Computed values

Compound; Symmetry; Method; Result
Rh2CuPb; Fm-3m; r2SCAN-L; cell volume V (16 atoms) 251.2 Å³
Ga3SiCN3; Pm; r2SCAN meta-GGA; "cell volume 88.24 Å³; number of formula units Z 1"
tetragonal Rb2SrSnO4; I-4; HSE06 hybrid DFT; unit-cell volume (Z = 2) 354.9 Å³
monoclinic PdNb2S6; C2/m; vdW-DF3-opt2; conventional cell volume (Z = 2) 343.5 Å³
orthorhombic Hf2Al3; Fdd2; DFT (PBEsol); "unit-cell volume (Z = 8) 712.5 Å³; volume per atom 17.81 Å³"
Al3TeSe3; Pm; rev-vdW-DF2; cell volume (14 atoms) 321.0 Å³
tetragonal VFe8; I4/mmm; r2SCAN meta-GGA; "volume of the conventional unit cell 212.0 Å³; number of formula units Z 2; volume per atom 11.78 Å³"
monoclinic Ba2SiSe4; P21/m; DFT (PBEsol); "cell volume (Z = 2) 409.2 Å³; volume per atom 29.23 Å³"
In3GaTe2S2; Pm; r2SCAN+D3(BJ); "conventional cell volume 237.7 Å³; number of formula units Z 1; volume per atom 29.71 Å³"
HfTiP; P-62m; r2SCAN meta-GGA; "volume of the unit cell 143.9 Å³; number of formula units Z 3"
orthorhombic MgAg2GeSe4; Fmm2; DFT (PBEsol); unit cell volume (32 atoms) 809.9 Å³
AgNbO3; Pbcm; rev-vdW-DF2; volume of the conventional unit cell (Z = 8) 491.2 Å³
rhombohedral Hg4SSe2Te; R3m; r2SCAN meta-GGA; "cell volume (hexagonal axes) 721.6 Å³; number of atoms in the cell 24"
cubic Ba2TiSnO6; Fm-3m; DFT (PBEsol); volume of the conventional unit cell (Z = 4) 530.3 Å³
orthorhombic SrAgAsO4; Cmcm; DFT (PBEsol); volume of the conventional unit cell (28 atoms) 419.1 Å³
rhombohedral LiIr2AgO6; R3; DFT (PBEsol); "volume of the conventional unit cell (hexagonal axes) 316.8 Å³; number of formula units Z 3; volume per atom 10.56 Å³"
tetragonal Ga2Se5; I4/m; SevenNet-0 (machine-learned potential); "volume of the conventional unit cell 374.1 Å³; number of formula units Z 2"
monoclinic Ba3Zn2Pb2Ge2; Cm; BEEF-vdW; "unit cell volume 588.4 Å³; number of atoms in the cell 18; volume per atom 32.69 Å³"
triclinic Ag16Cd7PdGe8S32; P1; r2SCANh; unit cell volume (64 atoms) 1457 Å³
monoclinic Ba2PtNpO6; C2/m; r2SCAN meta-GGA; "unit cell volume 325.8 Å³; number of formula units Z 2"
tetragonal ZnSn3O4; I4mm; PBE+D3(BJ); conventional cell volume (16 atoms) 272.7 Å³
cubic CuAg3I4; P-43m; DFT (PBEsol); "volume of the conventional unit cell (8 atoms) 252.3 Å³; volume per atom 31.53 Å³"
hexagonal Ba3CrS5; P63/mcm; r2SCAN+rVV10; "unit-cell volume (Z = 2) 439.6 Å³; volume per atom 24.42 Å³"
orthorhombic BaZn2O3; Cmc21; DFT (PBEsol); cell volume (24 atoms) 353.3 Å³